DFT results

InP3 [R-3m]; r2SCAN; energy of formation -0.1 eV per atom
SrAgBi [P63/mmc, #194]; r2SCAN+rVV10; energy of formation -0.7 eV per atom
La2MgSn [Fm-3m]; r2SCAN; energy of formation -0.5 eV per atom
TaPd6Ag [P4/mmm, #123]; r2SCAN; energy of formation -0.3 eV per atom
K3NaTh2O6 [C2/c, #15]; r2SCAN; energy of formation -2.8 eV per atom
LaCu2 [I41/amd, #141]; r2SCAN; energy of formation -0.2 eV per atom
CaNiSi3 [Cmmm, #65]; PET-OMat-S (machine-learned potential); energy of formation -0.5 eV per atom
NaNp2F9 [Pnma, #62]; r2SCAN; energy of formation -3.9 eV per atom
Cs2In2O3 [P21/c, #14]; r2SCAN; energy of formation -1.4 eV per atom
Mg3Pt2Ga4 [C2/m]; OFR2 (remark: doubtful: it includes the strain energy of another functional's geometry); energy of formation -0.6 eV per atom
Cs2SiBrCl5 [I4mm]; r2SCAN+rVV10; energy of formation -1.8 eV per atom
SrCaAu4 [Immm, #71]; r2SCAN; energy of formation -0.8 eV per atom
WRh [Pmma, #51]; SCAN+rVV10 (remark: doubtful: it includes the strain energy of another functional's geometry); energy of formation -0.2 eV per atom
Ta3Nb3Pd2 [C2/m, #12]; r2SCAN; energy of formation -0.1 eV per atom
Cs3(B12H12)Br [R-3m]; r2SCAN; energy of formation -0.5 eV per atom
BaAuGe3 [I4mm]; MS2 (remark: doubtful: it includes the strain energy of another functional's geometry); energy of formation -0.5 eV per atom
CdHg3SeTe3 [R3m, #160]; LDA (remark: doubtful: it includes the strain energy of another functional's geometry); energy of formation -0.2 eV per atom
Y3Ir2Al9 [Immm, #71]; r2SCAN; energy of formation -0.7 eV per atom
Zr6CBr12 [R-3, #148]; r2SCAN+rVV10; energy of formation -1.5 eV per atom
ZrVF6 [I4/mmm, #139]; rSCAN (remark: doubtful: it includes the strain energy of another functional's geometry); energy of formation -3.7 eV per atom
RaMgSi [P4/nmm]; r2SCAN; energy of formation -0.4 eV per atom
LuAl3C3 [P63/mmc, #194]; r2SCAN+rVV10; energy of formation -0.5 eV per atom
BaMgCdGa2 [F222, #22]; r2SCAN; energy of formation -0.4 eV per atom
δ3-molybdenum mononitride; vdW-DF2; energy of formation -0.3 eV per atom [experiment: MoN (phase not stated): formation enthalpy -17 kcal/mol]